First-principles data

Crystal; Space group; Method; Result
Ga3ScAl2N6; P31m, trigonal; PET-OMat-S (machine-learned potential); "volume of the unit cell 141.4 Å³; number of atoms in the cell 12"
HfPtS4; P2/m; PET-MAD-S 1.6+D3(BJ) (machine-learned potential); "volume of the unit cell 123.2 Å³; number of formula units Z 1; volume per atom 20.54 Å³"
TiGa2Sn2; P2, monoclinic; r2SCAN meta-GGA; "volume of the unit cell 1868 Å³; number of atoms in the cell 80"
Sr2N; R-3m; DFT (PBEsol); "volume of the unit cell (hexagonal axes) 257.2 Å³; number of formula units Z 3"
BaLaFeO4; I4mm, tetragonal; PET-OMat-S (machine-learned potential); volume of the unit cell (14 atoms) 212.1 Å³
NaInTe2; R-3m; r²SCAN+rVV10; "volume of the unit cell (hexagonal axes) 356.8 Å³; number of atoms in the cell 12"
Ag3Zn2SbO6; C2/m, monoclinic; r²SCAN+rVV10; "volume of the unit cell (24 atoms) 309.4 Å³; volume per atom 12.89 Å³"
MgHg2ZnTe4; Pmm2, orthorhombic; r2SCAN meta-GGA; "volume of the unit cell (8 atoms) 265.7 Å³; volume per atom 33.22 Å³"
CaPb2Br6; C2/m, monoclinic; vdW-DF-C09; volume of the unit cell (Z = 2) 568.6 Å³
AgAlGeSe4; I-4, tetragonal; r2SCAN meta-GGA; "volume of the unit cell 356.3 Å³; number of formula units Z 2; volume per atom 25.45 Å³"
Hg2Cd4S3Se3; P3m1; HSE06 hybrid DFT; "volume of the unit cell 328.3 Å³; number of atoms in the cell 12; volume per atom 27.36 Å³"
CaC2-type lutetium dicarbide; I4/mmm, tetragonal; MACE-MPA-0 (a learned potential that was trained on PBE), at its own relaxed structure and not DFT's; "volume of the unit cell 75.96 Å³; number of atoms in the cell 6"
MgPt6Ag; Fm-3m; SG4; "volume of the unit cell (Z = 4) 483.3 Å³; volume per atom 15.10 Å³"
La2Mo2Ge2C; C2/m; r2SCAN meta-GGA; "volume of the unit cell 282.0 Å³; number of atoms in the cell 14"
InGaAs2; P3m1, trigonal; CHGNet 0.3.0 (machine-learned potential); "volume of the unit cell 106.6 Å³; number of formula units Z 1"
BiSbTe; Pnma; HSEsol; volume of the unit cell (Z = 4) 380.0 Å³